DFT results

Substitutional Sb on the Se site in In6Se7 [P21/m] (Wyckoff 2e, fractional coordinates (0.24, 0.25, 0.23), defect formation energy minimized over allowed chemical potentials) was studied in r2SCAN+rVV10 with HSE06 band edges, where its formation energy in the 0 charge state with the Fermi level at the valence band maximum equals 0.78 eV and its formation energy in the -1 charge state with the Fermi level at the valence band maximum equals 0.79 eV.
Substitutional Tl on the Pb site in tetragonal PTO [P4mm] (growth conditions giving the lowest defect formation energy) was studied in r2SCAN with HSE06 band edges (remark: further charges may be stable), where its formation energy in the +1 charge state with the Fermi level at the valence band maximum equals 0.26 eV and its formation energy in the -1 charge state with the Fermi level at the valence band maximum equals 1.60 eV.
Interstitial F in YSnF7 [P21/c] (growth conditions giving the lowest defect formation energy) was studied in r2SCAN with HSE06 band edges, where its formation energy in the +1 charge state with the Fermi level at the valence band maximum equals 1.02 eV, its formation energy in the 0 charge state with the Fermi level at the valence band maximum equals 2.08 eV and its formation energy in the -1 charge state with the Fermi level at the valence band maximum equals 4.25 eV.
A substitutional Cu atom in silicon (growth conditions giving the lowest defect formation energy) was studied in r2SCAN with HSE06 band edges, where its formation energy in the -1 charge state with the Fermi level at the valence band maximum equals 3.06 eV, its formation energy in the -2 charge state with the Fermi level at the valence band maximum equals 4.18 eV and its formation energy in the -3 charge state with the Fermi level at the valence band maximum equals 5.82 eV.